| compound | functional | Cu–Cu nearest-neighbor distance [Å] | Mg–Cu nearest-neighbor distance [Å] |
|---|---|---|---|
| C15 MgCu2 | r2SCAN meta-GGA | 2.46 | 2.88 |